Calculated properties

We ran MACE-MPA-0 (machine-learned potential) on Hf2Ir3Pt3B2 (P4mm) and found that its cell volume is 154.0 Å³ and its number of formula units Z is 1.

When Co2AgCu (I4/mmm) is calculated with MACE-MPA-0 (machine-learned potential), the cell volume is 104.3 Å³ and the number of formula units Z is 2.

We ran SevenNet-l3i5 (machine-learned potential) on PdCo4 (C2/m) and found that its cell volume (Z = 2) is 120.3 Å³ and its volume per atom is 12.03 Å³.

When cubic FeCoNiPb (F-43m) is calculated with GGA-PBE, the cell volume is 229.0 Å³ and the number of formula units Z is 4.

When hexagonal CdZn2O3 (P6_3mc) is calculated with GGA-PBEsol, the cell volume is 157.0 Å³ and the number of atoms in the cell is 12.

When tetragonal platinum(II) sulfide (PtS) (P4_2/mmc) is calculated with GGA-PBEsol, the cell volume is 73.27 Å³ and the number of atoms in the cell is 4.

When rutile hafnium oxide is calculated with GGA-PBE, the cell volume (Z = 2) is 74.70 Å³.

We ran GGA-PBEsol on hexagonal Cd2Cu2SiGe (P-6m2) and found that its cell volume is 100.9 Å³ and its number of formula units Z is 1.

When trigonal NiAsTe (P3m1) is calculated with BEEF-vdW, the cell volume (3 atoms) is 63.54 Å³.

When monoclinic LaCu3O6 (C2/m) is calculated with r²SCAN, the cell volume (20 atoms) is 252.6 Å³.

When rhombohedral Ti2W4Tc (R-3m) is calculated with r²SCAN, the cell volume (hexagonal axes, Z = 3) is 327.2 Å³.

When trigonal ZnU2O6 (P321) is calculated with r²SCAN, the cell volume (Z = 3) is 362.1 Å³.

When orthorhombic Ir5Si3 (Cmmm) is calculated with r²SCAN, the cell volume is 215.6 Å³ and the number of formula units Z is 2.

When cubic BaWF6 (Fm-3m) is calculated with SCAN, the cell volume (Z = 4) is 747.3 Å³ and the volume per atom is 23.35 Å³.

We ran optB88-vdW on RbZnP (P63/mmc) and found that its cell volume (6 atoms) is 160.2 Å³.

We ran rev-vdW-DF2 on tetragonal NaPb (P4/mmm) and found that its cell volume is 58.69 Å³, its number of atoms in the cell is 2 and its volume per atom is 29.34 Å³.